Computed values

According to r2SCAN+rVV10 with HSE06 band edges, Fm-3m NaF(100) on Fm-3m ZrO2(111) has a VBO (NaF − ZrO$_2$) of -2.32 eV and a CBO (NaF − ZrO$_2$) of 1.52 eV.

According to r2SCAN+rVV10 with HSE06 band edges, the Sr$_2$SnS$_4$(100)/YAlO$_3$(100) heterointerface has a VBO (Sr$_2$SnS$_4$ − YAlO$_3$) of 1.69 eV and a CBO (Sr$_2$SnS$_4$ − YAlO$_3$) of -2.08 eV.

According to r2SCAN+rVV10 with HSE06 band edges, Pna21 MgSiN2(010) on Cm AlGa3N4(010) [wurtzite (11-20)] has a VBO (MgSiN$_2$ − AlGa$_3$N$_4$) of -0.718 eV and a CBO (MgSiN$_2$ − AlGa$_3$N$_4$) of 1.14 eV.

At the r2SCAN+rVV10 with HSE06 band edges level, the PbSe(111)/Rb$_2$Se$_3$(110) heterointerface shows a VBO (PbSe − Rb$_2$Se$_3$) of 0.76 eV.

According to r2SCAN+rVV10 with HSE06 band edges, R-3m KLaO2(10-14) on Fd-3m Si(100) has a VBO (KLaO$_2$ − Si) of -3.72 eV and a CBO (KLaO$_2$ − Si) of 0.299 eV.

According to r2SCAN+rVV10 with HSE06 band edges, the LiBr(100)/BaO$_2$(001) heterointerface has a VBO (LiBr − BaO$_2$) of 0.284 eV and a CBO (LiBr − BaO$_2$) of 2.56 eV.

According to r2SCAN+rVV10 with HSE06 band edges, the Sr$_2$B$_2$O$_5$(001)/AlSb(110) heterointerface has a VBO (Sr$_2$B$_2$O$_5$ − AlSb) of -3.14 eV and a CBO (Sr$_2$B$_2$O$_5$ − AlSb) of 1.48 eV.

At the r2SCAN+rVV10 with HSE06 band edges level, F-43m BeTe(110) on Fm-3m MgO(100) shows a VBO (BeTe − MgO) of 0.711 eV and a CBO (BeTe − MgO) of -3.60 eV.